r2SCAN+rVV10 predicts that C$_{12}$H$_{22}$CoO$_{6}$ in P-1, no. 2 has a calculated least direct gap of 1.66 eV. r2SCAN+U predicts that KGe$_{2}$V$_{3}$O$_{9}$ in P6$_{3}$/mmc, no. 194 has a shear modulus of 51 GPa and a Young's modulus of 132 GPa. r²SCAN predicts that a-Ni$_{81}$P$_{19}$ (at.%) (remark: a learned potential made the glass) has a harmonic heat capacity (100 K) of 0.241 J/(g K), a harmonic heat capacity (150 K) of 0.329 J/(g K), a harmonic heat capacity (200 K) of 0.377 J/(g K), a harmonic heat capacity (250 K) of 0.405 J/(g K), a harmonic heat capacity (300 K) of 0.422 J/(g K) and a harmonic heat capacity (400 K) of 0.441 J/(g K). PBEsol predicts that PbGe$_{8}$Si$_{3}$ in P3m1, no. 156 has a lowest optical phonon at the zone centre (negative if imaginary) of 30.66 cm⁻¹. r²SCAN gives LaGaV$_{2}$O$_{8}$ in P-3m1, no. 164 a mean Bader basin volume (La) of 18.9 Å³, a mean Bader basin volume (Ga) of 6.8 Å³, a mean Bader basin volume (V) of 7.5 Å³ and a mean Bader basin volume (O) of 15.7 Å³. r²SCAN gives MgZrRuPt in F-43m a volume of 16.5 Å³/atom. r²SCAN gives BaAg$_{9}$Zn$_{3}$ in C2/m, no. 12 an elastic constant (C46) of 0.3 GPa. HSE06 predicts that K$_{3}$LiSi$_{4}$ in Pnma, no. 62 has an electronic permittivity of 5.68, a refractive index of 2.38, a birefringence of 0.201, a reflectance below the gap of 0.167 and an electronic polarisability of 33.1 Å³ per formula unit. r²SCAN predicts that BaYbB$_{2}$O$_{6}$ in R-3, no. 148 has a calculated band gap of 0.00 eV. HSE12s gives Cs$_{4}$TiVF$_{10}$ in C2/m, no. 12 (keeping the Rb$_{4}$TiVF$_{10}$ lattice) a largest spin moment on one atom of 1.889 μB. r²SCAN gives WIr$_{2}$Pt$_{2}$ in P4/m, no. 83 (superlattice period 1 + 1) a volume of 14.9 Å³/atom. MACE-MPA-0 (machine-learned potential) gives monoclinic Sn₃SSeTe in Cm (remark: without LO-TO splitting) a highest zone-center phonon of 196 cm-1. r2SCAN+U shifted to the HSE06 gap predicts that Zn$_{2}$CoAsO$_{6}$ in C2/c, no. 15 has an onset of direct absorption at 1 per μm of 4.52 eV, a calculated onset above band gap of 0.27 eV, an onset of direct absorption at 10 per μm of 4.63 eV, a direct absorption at 589 nm of 0.00 per μm and an efficiency of an ideal solar cell 0.5 μm thick by direct absorption of 0.0 %. r2SCAN with spin–orbit coupling predicts that electron transport in Pb$_{2}$MgWO$_{6}$ in Fm-3m, no. 225 has a Seebeck coefficient at 300 K (doping 1e+18 per cm³) of -589 μV/K, a Seebeck coefficient at 300 K (doping 1e+19 per cm³) of -392 μV/K, a Seebeck coefficient at 300 K (doping 1e+20 per cm³) of -209 μV/K and a Seebeck coefficient at 300 K (doping 1e+21 per cm³) of -90 μV/K. r²SCAN predicts that MnCoP in Pnma, no. 62 has a states at the Fermi level of 0.29 per eV per atom. r²SCAN gives InGeTe in R-3m a shear modulus of 14 GPa and a Young's modulus of 34 GPa.